We ran r²SCAN on Zn3O2 (I-4m2, tetragonal) and found that its volume of the conventional unit cell is 1989 Å³ and its number of atoms in the cell is 160.